First-principles data

* Fe2Mn3Pt (space group P-3m1), -3.6% biaxial strain in the (0001) plane, other dimensions held: PET-OMat-S (machine-learned potential) energy difference ΔE with respect to the unstrained lattice 53.18 meV atom⁻¹, mean in-plane stress σ∥ (positive = tensile) -19.44 GPa
* Sr2Cu2O5 (space group No. 55), uniaxial [100] strain of +1.2%: HSEsol energy difference ΔE with respect to the unstrained lattice 0.754 meV atom⁻¹, σ (uniaxial, tension positive) 1.669 GPa
* Al2B3P4As (space group No. 160), biaxially strained by -3% in the (0001) plane: r2SCAN energy difference ΔE with respect to the unstrained lattice 24.62 meV atom⁻¹, mean in-plane stress σ∥ (positive = tensile) -8.907 GPa
* ZrNbAs (space group I4/mmm), -1.6% biaxial strain in the (001) plane: r2SCAN (remark: doubtful) energy difference ΔE with respect to the unstrained lattice 9.391 meV atom⁻¹
* GaIn3As4 (space group No. 164), +1.5% [1-100]/[0001] shear strain: r2SCAN energy difference ΔE with respect to the unstrained lattice 0.319 meV atom⁻¹, σ_shear 0.285 GPa
* GaAl3N2P2 (space group P3m1), +1.5% biaxial strain in the (0001) plane: PBEsol energy difference ΔE with respect to the unstrained lattice 4.307 meV atom⁻¹, mean in-plane stress σ∥ (positive = tensile) 2.917 GPa
* 4H-ZnS (space group P63mc), -3% uniaxial strain along [1-100], other dimensions held: Stillinger-Weber (force field) energy difference ΔE with respect to the unstrained lattice 7.896 meV atom⁻¹, σ (uniaxial, tension positive) -4.916 GPa
* Co2Pd6Ni (space group No. 69), biaxially strained by -0.75% in the (001) plane: MACE-MPA-0 (machine-learned potential) energy difference ΔE with respect to the unstrained lattice 1.061 meV atom⁻¹, mean in-plane stress σ∥ (positive = tensile) -1.642 GPa
* RbCsMgBrCl3 (space group No. 107), biaxially strained by +3% in the (001) plane: PBEsol energy difference ΔE with respect to the unstrained lattice 6.775 meV atom⁻¹, mean in-plane stress σ∥ (positive = tensile) 1.164 GPa
* CdHg4Se5 (space group No. 82), (001) in-plane biaxial strain of -4.5%, no out-of-plane cell relaxation: Stillinger-Weber (force field) energy difference ΔE with respect to the unstrained lattice 43.92 meV atom⁻¹, mean in-plane stress σ∥ (positive = tensile) -6.037 GPa
* potassium aurate (space group No. 63), biaxially strained by -0.75% in the (001) plane: optB88-vdW energy difference ΔE with respect to the unstrained lattice 0.481 meV atom⁻¹, mean in-plane stress σ∥ (positive = tensile) -0.537 GPa
* CoPdNi4 (space group No. 65), (001) in-plane biaxial strain of +2.25%, no out-of-plane cell relaxation: EAM (force field) energy difference ΔE with respect to the unstrained lattice 11.90 meV atom⁻¹, mean in-plane stress σ∥ (positive = tensile) 6.764 GPa
* PtIn2 (space group Fm-3m), +2.4% biaxial strain in the (111) plane: PET-OMAD-S (machine-learned potential) energy difference ΔE with respect to the unstrained lattice 9.321 meV atom⁻¹, mean in-plane stress σ∥ (positive = tensile) 2.842 GPa
* RuZr5N5 (space group C2/m), +3% uniaxial strain along [100], other dimensions held: PBEsol (remark: doubtful) energy difference ΔE with respect to the unstrained lattice 11.41 meV atom⁻¹
* wurtzite cadmium selenide (space group No. 186), (11-20) in-plane biaxial strain of +1.6%, no out-of-plane cell relaxation: r2SCAN energy difference ΔE with respect to the unstrained lattice 4.433 meV atom⁻¹, mean in-plane stress σ∥ (positive = tensile) 1.733 GPa
* InSnF5 (space group No. 71), biaxially strained by -0.75% in the (001) plane: r2SCAN+SOC energy difference ΔE with respect to the unstrained lattice 0.763 meV atom⁻¹, mean in-plane stress σ∥ (positive = tensile) -0.811 GPa
* BaSrNiSbO6 (space group No. 216), biaxially strained by +1% in the (001) plane: PBEsol energy difference ΔE with respect to the unstrained lattice 2.036 meV atom⁻¹, mean in-plane stress σ∥ (positive = tensile) 2.865 GPa
* Bi2Sb2S3Te3 (space group R-3m), +4.5% shear strain between [1-100] and [0001]: r2SCAN+D3(BJ) energy difference ΔE with respect to the unstrained lattice 3.858 meV atom⁻¹, σ_shear 0.973 GPa
* InGaZnO4 (space group R3m), -0.75% uniaxial strain along [1-100]: r2SCAN energy difference ΔE with respect to the unstrained lattice 0.343 meV atom⁻¹, σ (uniaxial, tension positive) -1.243 GPa
* RaSrSTe (space group No. 160), uniaxial [0001] strain of +2%: PBEsol energy difference ΔE with respect to the unstrained lattice 1.875 meV atom⁻¹, σ (uniaxial, tension positive) 0.882 GPa
* MgCdGe2As4 (space group No. 82), uniaxial [100] strain of -1%: PET-OMat-S (machine-learned potential) energy difference ΔE with respect to the unstrained lattice 0.335 meV atom⁻¹, σ (uniaxial, tension positive) -0.443 GPa
* cubic perovskite BTO, +4.5% [001]/[110] shear strain: rigid-ion Morse (force field) energy difference ΔE with respect to the unstrained lattice 10.59 meV atom⁻¹, σ_shear 5.881 GPa
* TiPt2S3Se3 (space group No. 8), biaxially strained by -0.75% in the (001) plane: r2SCAN+D3(BJ) energy difference ΔE with respect to the unstrained lattice 1.212 meV atom⁻¹, mean in-plane stress σ∥ (positive = tensile) -1.281 GPa
* Mg2STe (space group No. 160), biaxially strained by +3% in the (0001) plane: AM05 energy difference ΔE with respect to the unstrained lattice 12.03 meV atom⁻¹, mean in-plane stress σ∥ (positive = tensile) 2.112 GPa
* Mn5Co6Si (space group No. 71), (001) in-plane biaxial strain of +4.5%, no out-of-plane cell relaxation: MACE-MPA-0 (machine-learned potential) energy difference ΔE with respect to the unstrained lattice 56.92 meV atom⁻¹, mean in-plane stress σ∥ (positive = tensile) 15.68 GPa
* Cd3ZnSSe3 (space group No. 156), uniaxial [1-100] strain of +0.75%: Stillinger-Weber (force field) energy difference ΔE with respect to the unstrained lattice 0.399 meV atom⁻¹, σ (uniaxial, tension positive) 0.668 GPa
* TaPtAl (space group No. 216), uniaxial [110] strain of -1.2%: SevenNet-0 (machine-learned potential) energy difference ΔE with respect to the unstrained lattice 0.720 meV atom⁻¹, σ (uniaxial, tension positive) -0.941 GPa
* Sc2TeSe3 (space group No. 1), biaxially strained by -4.5% in the (010) plane: SOGGA energy difference ΔE with respect to the unstrained lattice 25.36 meV atom⁻¹, mean in-plane stress σ∥ (positive = tensile) -3.935 GPa
* ZrNbCAs (space group No. 164), biaxially strained by +2.4% in the (10-10) plane: PET-OMAD-S (machine-learned potential) energy difference ΔE with respect to the unstrained lattice 17.72 meV atom⁻¹, mean in-plane stress σ∥ (positive = tensile) 7.354 GPa
* ZrMo3S8 (space group No. 44), biaxially strained by +2% in the (010) plane: rev-vdW-DF2 energy difference ΔE with respect to the unstrained lattice 10.31 meV atom⁻¹, mean in-plane stress σ∥ (positive = tensile) 4.412 GPa
* Ge5Si3 (space group No. 160), uniaxial [11-20] strain of -1.2%: PET-OMAD-S (machine-learned potential) energy difference ΔE with respect to the unstrained lattice 1.203 meV atom⁻¹, σ (uniaxial, tension positive) -1.460 GPa
* FeCoNi2 (space group P4/mmm), +2% biaxial strain in the (001) plane, other dimensions held: MACE-MPA-0 (machine-learned potential) energy difference ΔE with respect to the unstrained lattice 11.61 meV atom⁻¹, mean in-plane stress σ∥ (positive = tensile) 7.853 GPa